Simulation summary

Rb6SeI2Cl2 in C2/m, no. 12 by r²SCAN+rVV10 → unit cell volume 1023 Å³, number of formula units Z 2